Al₁₃Fe₂ in P-1 | r²SCAN | Fe 3d partial density of states at the Fermi level per eV per Fe atom 0.88 | Al 3p partial density of states at the Fermi level per eV per Al atom 0.20
C4H8N2O5 in P21/c | r2SCAN+rVV10 | n(N 2p) per atom summed over filled states 3.9 | barycentre of the filled part of the N 2p band referenced to the valence band edge Ev -5.59 eV
Bi₃SnPd₁₂ in P4/mmm | r²SCAN | D(EF) 0.69 per eV per atom
CuTlAsO₄ in C2/c | r2SCAN shifted to the HSE06 gap | long-wavelength refractive index 1.92 | high-frequency dielectric constant 3.69 | index of refraction n for 589 nm light 1.98 | static electronic birefringence 0.128 | refractive-index anisotropy at 589 nm 0.169 | constringence 19
Co₅U in R-3m | r²SCAN (remark: elastically unstable) | C11 227 GPa | C12 148 GPa | C13 107 GPa | C33 228 GPa | C44 0.1 GPa | C14 -10.7 GPa
SrBi2B4O10 in P-1, (001) surface, ending in O over O and BiO, from the bulk band edges | HSE06 | surface electron affinity (EA) 1.6 eV
AuBaH₂ in P2₁/c | r²SCAN | average Bader volume of Ba 26.1 Å3 | average Bader volume of Au 29.1 Å3 | average Bader volume of H 9.5 Å3
Ga₄CdP₄S in R3m | r²SCAN | αh 0.348 | h⁺ polaron binding energy 15 meV | polaronic hole mass 0.61 m_e | effective longitudinal optical phonon frequency 42 meV
GeSi4 in Imm2 | r²SCAN | wavenumber of the lowest-lying optical phonon at the Brillouin zone centre (negative if imaginary) 96.83 1/cm | isotropic average of the lattice thermal conductivity tensor at room temperature 59.23 W/m·K | average lattice thermal conductivity of the isotopically pure crystal at room temperature 64.62 W/m·K [experiment: Si0.8Ge0.2 (alloy, Fd-3m): thermal conductivity 9 W/(m K) (298 K, bulk alloy, approximate)]
ZrRb₂Te₃ in P2₁/c | HSE06 | computed band gap 0.8 eV
Ti₃Mn₂S₈ in C2/m | r²SCAN | first-neighbor distance r(Ti–S) 2.36 Å | first-neighbor distance r(Mn–S) 2.39 Å
LiScPuCl6 in P-31c | r2SCAN+U | distance to the convex hull 20 meV/atom | theoretical density 3.70 g/cm³
HfAgAu6 in C2/m | r²SCAN | maximum ρλ over the transport axes 17.8 ×10⁻¹⁶ Ω m²
GaAlP2 in P3m1, neutral P vacancy (site 7 of 8), 48-atom cell | LDA (remark: doubtful: the moment doesn't fit the electron count, so bands are partly filled on this k-mesh) | total magnetization of the cell 0.872 μ_B | largest single-site spin moment (m_max) 0.158 μ_B
Hg₂Zn₂SeS₃ in P1 | SevenNet-0 (machine-learned potential) | GH 14.79 GPa | Hill Young's modulus EH 39.16 GPa | Voigt-Reuss-Hill Poisson ratio ν_VRH 0.323 | longitudinal wave velocity of the polycrystalline aggregate 3.058 km/s | transverse acoustic velocity vT in polycrystalline form 1.562 km/s | Debye temperature from elastic constants 180.1 K
In₂GeS₄ in Pnma | r²SCAN | mh* (∥ b) 0.48 m_e | effective mass of holes in the c direction 1.2 m_e | hole effective mass along [100] 2.6 m_e
La7GdO12 in I212121 | r²SCAN | rate of change of the band gap with pressure 9.6 meV/GPa | computed ∂Eg/∂(ln V) -1.16 eV | relative change in magnetic moment per unit volumetric strain, (dM/M)/(dV/V) 0.02 | bulk modulus B 121 GPa
Cs₂PtC₂O₆ in C2/m | r2SCAN shifted to the HSE06 gap | long-wavelength refractive index 1.70 | high-frequency dielectric constant 2.89 | index of refraction n for 589 nm light 1.72 | static electronic birefringence 0.155 | refractive-index anisotropy at 589 nm 0.169 | constringence 42
Pu₂MnCs₂Se₆ in C2/m | r2SCAN+rVV10 | magnitude of e²qQ/h at the Mn site 3.98 MHz | position of the highest-frequency peak in the manganese NQR spectrum 1.15 MHz
NiMnF₆ in R-3 | revPBE0 | largest single-site spin moment (m_max) 2.949 μ_B
CaCu5-type Pt₅Sr | PBEsol | wavenumber of the lowest-lying optical phonon at the Brillouin zone centre (negative if imaginary) 63.22 1/cm
MoYbSr₂O₆ in P2₁/c | r2SCAN+U shifted to the HSE06 gap | long-wavelength refractive index 2.47 | high-frequency dielectric constant 6.10 | index of refraction n for 589 nm light 1.93 | static electronic birefringence 0.229 | refractive-index anisotropy at 589 nm 0.400 | E_onset (direct absorption, α = 1/μm) 1.35 eV
Na₄NiP₂O₇F₂ in Imma | r2SCAN+U shifted to the HSE06 gap | E_onset (direct absorption, α = 1/μm) 6.08 eV | computed E_onset − Eg 0.04 eV | E_onset (direct absorption, α = 10/μm) 6.82 eV | α_dir(589 nm) 0.00 per μm | maximum theoretical PV efficiency for a 0.5-micrometer-thick absorber (direct absorption only) 0.0 %
La2TiTe in R-3m | PET-OMat-S (machine-learned potential) (remark: not the ground state) | GH 12.49 GPa | Hill Young's modulus EH 33.98 GPa | single-crystal elastic constant C11 55.05 GPa | single-crystal elastic constant C12 27.54 GPa | single-crystal elastic constant C13 31.98 GPa | single-crystal elastic constant C33 79.56 GPa
Ag₃GeF₇ in Cm | r²SCAN | Pugh's ductility index (B/G) 5.65 | longitudinal acoustic velocity 3.13 km/s | transverse speed of sound 1.19 km/s | Debye velocity 1.34 km/s | Debye temperature 166 K | κ_min 0.53 W/m·K
Rb₅I₄Br in I4/mmm | HSE06 | computed minimum direct energy gap 4.88 eV | computed band gap in the presence of spin-orbit coupling 4.54 eV | computed smallest same-k valence-to-conduction gap with SOC 4.54 eV
BaFe2Nb2O9 in Fmm2 | r2SCAN+U | n(Ba 5p) per atom summed over filled states 5.9 | barycentre of the filled part of the Ba 5p band referenced to the valence band edge Ev -9.86 eV | n(Fe 3d) per atom summed over filled states 5.7 | barycentre of the filled part of the Fe 3d band referenced to the valence band edge Ev -6.19 eV | n(Nb 4d) per atom summed over filled states 2.5 | barycentre of the filled part of the Nb 4d band referenced to the valence band edge Ev -3.81 eV
Al₄Au₄Y₃ in Immm | r²SCAN | DOS at EF with SOC 0.51 per eV per atom
beta-Si₃N₄ in P6₃/m, nearest-neighbor Si_{N}–Hf_{Si} pair | HSE06 | metastable ε(2+/+) − Ev 1.43 eV | metastable Ec − ε(2+/+) 4.35 eV
příbramite (CuSbSe₂) in Pnma, (0 0 1) face, terminated by Sb over Se, from the bulk band edges | r2SCAN+rVV10 | surface electron affinity (EA) 3.9 eV [experiment: CuSbSe2 (Pnma): surface electron affinity 3.84 eV (hydrazine solution-processed film, from valence band edge plus gap)]
NiAs-type CrTe in P63/mmc | HSE06 | computed band gap 0.0 eV [experiment: band gap 0 eV (B8_1 (NiAs type), metallic, no gap)]
tetragonal MoNiSr₂O₆ | r2SCAN+U | AFM ordering temperature (TN) 43 K | mean-field transition temperature TMF 59 K | paramagnetic Curie temperature θp -75 K | energy width of the spin-wave spectrum 17 meV | spin-wave velocity vsw (maximum) 12 km/s [experiment: Néel temperature 71 K]